First-principles data

## TbAl₃Cl₁₂ [P3₁12, no. 151], missing Cl atom, Wyck. 6c, x/a = 0.01, y/b = 0.18, z/c = 0.51
r2SCAN+rVV10 with HSE06 band edges results
number of unpaired electrons in the +1 charge state: 0.00
number of unpaired electrons in the 0 charge state: 1
number of unpaired electrons in the -1 charge state: 0.00

## CsYCdSe₃ [Cmcm, no. 63], In dopant on a Cd site
r2SCAN+rVV10 with HSE06 band edges results
number of unpaired electrons in the +1 charge state: 0.00
number of unpaired electrons in the 0 charge state: 1
number of unpaired electrons in the -1 charge state: 0.00

## FePS [P2₁/c, no. 14], F dopant on a S site
r2SCAN with HSE06 band edges results
number of unpaired electrons in the +1 charge state: 0.00
number of unpaired electrons in the 0 charge state: 1

## BaSnS₃ [Pnma, no. 62], Ba-on-Sn antisite
r2SCAN+rVV10 with HSE06 band edges results
remark: further charges may be stable
number of unpaired electrons in the 0 charge state: 0.00
number of unpaired electrons in the -1 charge state: 1
number of unpaired electrons in the -2 charge state: 0.00

## Sc₂W₃O₁₂ [Pbcn, no. 60], Nb dopant on a W site, Wyckoff position 8d at (0.14, 0.4, 0.38)
r2SCAN with HSE06 band edges results
remark: further charges may be stable
number of unpaired electrons in the +2 charge state: 1
number of unpaired electrons in the -1 charge state: 0.00

## YPS₄ [I4₁/acd, no. 142], missing Y atom, 8a site at (0, 0.25, 0.38)
r2SCAN with HSE06 band edges results
remark: further charges may be stable
number of unpaired electrons in the +1 charge state: 0.00
number of unpaired electrons in the -1 charge state: 0.00
number of unpaired electrons in the -2 charge state: 1
number of unpaired electrons in the -3 charge state: 0.00

## Y₃AlO₆ [Cmc2₁, no. 36], missing O atom, 8b (0.16, 0.02, 0.27)
r2SCAN with HSE06 band edges results
number of unpaired electrons in the +2 charge state: 0.00
number of unpaired electrons in the +1 charge state: 1
number of unpaired electrons in the 0 charge state: 0.00
number of unpaired electrons in the -1 charge state: 1

## ordered Ga₀.₂₅Al₀.₇₅P [P4̄3m, no. 215], missing Al atom
r2SCAN with HSE06 band edges results
remark: further charges may be stable
number of unpaired electrons in the +3 charge state: 0.00
number of unpaired electrons in the +1 charge state: 0.00
number of unpaired electrons in the -1 charge state: 2
number of unpaired electrons in the -2 charge state: 1
number of unpaired electrons in the -3 charge state: 0.00

## Ta₂RuPtSn₂ [I4̄2d, no. 122], missing Sn atom
r2SCAN with HSE06 band edges results
remark: further charges may be stable
number of unpaired electrons in the +2 charge state: 0.00
number of unpaired electrons in the +1 charge state: 1
number of unpaired electrons in the 0 charge state: 0.00
number of unpaired electrons in the -3 charge state: 1

## Ag₂B₂SeS₃ [C2, no. 5], missing S atom, Wyck. 4c, x/a = 0.26, y/b = 0.22, z/c = 0.35
r2SCAN with HSE06 band edges results
number of unpaired electrons in the +2 charge state: 0.00
number of unpaired electrons in the 0 charge state: 0.00
number of unpaired electrons in the -1 charge state: 1
number of unpaired electrons in the -2 charge state: 0.00

## SnGe7Te8 [R3m], interstitial Ge
r2SCAN+rVV10 with HSE06 band edges results
number of unpaired electrons in the +2 charge state: 0.00
number of unpaired electrons in the +1 charge state: 1
number of unpaired electrons in the 0 charge state: 0.00
number of unpaired electrons in the -1 charge state: 1
number of unpaired electrons in the -2 charge state: 0.00

## DyNiBi [F4̄3m, no. 216], O dopant on a Bi site
r2SCAN with HSE06 band edges results
number of unpaired electrons in the 0 charge state: 1
number of unpaired electrons in the -1 charge state: 0.00

## Y₄Ga₂O₉ [P2₁/c, no. 14], Ga-on-Y antisite, Wyckoff position 4e at (0.27, 0.1, 0.8)
r2SCAN with HSE06 band edges results
remark: further charges may be stable
number of unpaired electrons in the +1 charge state: 1
number of unpaired electrons in the 0 charge state: 0.00

## CuZn2AlSe4 [I-42m], Se vacancy
r2SCAN with HSE06 band edges results
number of unpaired electrons in the +2 charge state: 0.00
number of unpaired electrons in the 0 charge state: 0.00
number of unpaired electrons in the -1 charge state: 1
number of unpaired electrons in the -2 charge state: 0.00

## tetrabasic lead sulfate (Pb₅O₄(SO₄)), O self-interstitial
r2SCAN with HSE06 band edges results
remark: further charges may be stable
number of unpaired electrons in the +2 charge state: 0.00
number of unpaired electrons in the 0 charge state: 0.00
number of unpaired electrons in the -1 charge state: 1
number of unpaired electrons in the -2 charge state: 0.00

## RbZn₂(HPO₄)(PO₄) [P1̄, no. 2], Li dopant on a Zn site, site multiplicity 2, Wyckoff letter i, coordinates 0.31, 0.39, 0.89
r2SCAN with HSE06 band edges results
remark: further charges may be stable
number of unpaired electrons in the 0 charge state: 1
number of unpaired electrons in the -1 charge state: 0.00